{"formula": "KAg2SbS4", "sg": "I-42m", "xc": "r2SCAN + spin-orbit coupling", "remark": "The undoped crystal's own electrons and holes change the coefficient by 10 μV/K or more up to 10¹⁹ per cm³ at 900 K, and the second set's often at heavier doping and lower temperature too. Those values hang on the gap, and on giving electrons and holes the same relaxation time. r2SCAN usually makes a gap too narrow. HSE06 gives these bands a gap of 1.28 eV", "a-axis Seebeck coefficient α_a (undoped, T = 300 K) [μV K⁻¹]": -322, "a-axis Seebeck coefficient α_a (undoped, T = 600 K) [μV K⁻¹]": -166, "a-axis Seebeck coefficient α_a (undoped, T = 900 K) [μV K⁻¹]": -110, "S_c (undoped, 300 K) [μV K⁻¹]": -570, "S_c (undoped, 600 K) [μV K⁻¹]": -317, "S_c (undoped, 900 K) [μV K⁻¹]": -222}
{"formula": "tetragonal TmAgTe₂", "xc": "r2SCAN + spin-orbit coupling", "remark": "The undoped crystal's own electrons and holes change the coefficient by 10 μV/K or more up to 10¹⁸ per cm³ at 900 K, and the second set's often at heavier doping and lower temperature too. Those values hang on the gap, and on giving electrons and holes the same relaxation time. r2SCAN usually makes a gap too narrow. In the DFT code and without spin-orbit coupling, HSE06 gives these bands a gap of 1.40 eV", "a-axis Seebeck coefficient α_a (undoped, T = 600 K) [μV K⁻¹]": 454, "a-axis Seebeck coefficient α_a (undoped, T = 900 K) [μV K⁻¹]": 296, "S_c (undoped, 600 K) [μV K⁻¹]": -245, "S_c (undoped, 900 K) [μV K⁻¹]": -204}
{"formula": "CdSnSbP", "sg": "I2₁2₁2₁", "xc": "r2SCAN + spin-orbit coupling", "remark": "The undoped crystal's own electrons and holes change the coefficient by 10 μV/K or more up to 10¹⁸ per cm³ at 300 K, up to 10¹⁹ at 600 K and up to 10²⁰ at 900 K, and the second set's often at heavier doping and lower temperature too. Those values, of which some even have their sign reversed, hang on the gap, and on giving electrons and holes the same relaxation time. r2SCAN usually makes a gap too narrow. HSE06 gives these bands a gap of 0.28 eV", "S_c (undoped, 300 K) [μV K⁻¹]": -72, "S_c (undoped, 600 K) [μV K⁻¹]": -76, "S_c (undoped, 900 K) [μV K⁻¹]": -85}
{"formula": "Cu₂InGaTe₄", "sg": "I4̄2m", "xc": "HSE06 + spin-orbit coupling", "Seebeck coefficient α at 300 K without doping [μV K⁻¹]": -396, "Seebeck coefficient α at 600 K without doping [μV K⁻¹]": -245, "Seebeck coefficient α at 900 K without doping [μV K⁻¹]": -182}
{"formula": "Ge₂AsS₂", "sg": "C2/m", "xc": "r2SCAN + spin-orbit coupling", "remark": "The undoped crystal's own electrons and holes change the coefficient by 10 μV/K or more up to 10²¹ per cm³ at 300 K, up to 10²¹ at 600 K and up to 10²¹ at 900 K, and the second set's often at heavier doping and lower temperature too. Those values hang on the overlap, and on giving electrons and holes the same relaxation time. r2SCAN can close a real gap. HSE06 gives these bands no gap", "Seebeck coefficient α at 300 K without doping [μV K⁻¹]": 6, "Seebeck coefficient α at 600 K without doping [μV K⁻¹]": 11, "Seebeck coefficient α at 900 K without doping [μV K⁻¹]": 15}
{"formula": "Hf₃Ni₄Sb₄", "sg": "I4̄2m", "xc": "r2SCAN + spin-orbit coupling", "remark": "The undoped crystal's own electrons and holes change the coefficient by 10 μV/K or more up to 10¹⁸ per cm³ at 600 K and up to 10¹⁹ at 900 K, and the second set's often at heavier doping and lower temperature too. Those values, of which some even have their sign reversed, hang on the gap, and on giving electrons and holes the same relaxation time. HSE06 gives these bands a gap of 0.84 eV", "a-axis Seebeck coefficient α_a (undoped, T = 600 K) [μV K⁻¹]": 113, "a-axis Seebeck coefficient α_a (undoped, T = 900 K) [μV K⁻¹]": -14, "S_c (undoped, 600 K) [μV K⁻¹]": -357, "S_c (undoped, 900 K) [μV K⁻¹]": -267}
{"formula": "hexagonal gallium(II) telluride", "sg": "P6₃/mmc", "xc": "r2SCAN + spin-orbit coupling", "remark": "The undoped crystal's own electrons and holes change the coefficient by 10 μV/K or more up to 10¹⁸ per cm³ at 600 K and up to 10¹⁹ at 900 K, and the second set's often at heavier doping and lower temperature too. Those values hang on the gap, and on giving electrons and holes the same relaxation time. r2SCAN usually makes a gap too narrow. HSE06 gives these bands a gap of 0.78 eV", "Seebeck coefficient α at 600 K without doping [μV K⁻¹]": -53}
{"formula": "Fe3Al2Si3", "sg": "P-1", "xc": "r2SCAN + spin-orbit coupling", "remark": "The undoped crystal's own electrons and holes change the coefficient by 10 μV/K or more up to 10¹⁹ per cm³ at 600 K and up to 10²⁰ at 900 K, and the second set's often at heavier doping and lower temperature too. Those values hang on the gap, and on giving electrons and holes the same relaxation time. HSE06 gives these bands a gap of 1.00 eV", "Seebeck coefficient α without doping (third most conductive axis, T = 600 K) [μV K⁻¹]": 82, "Seebeck coefficient α without doping (third most conductive axis, T = 900 K) [μV K⁻¹]": 48}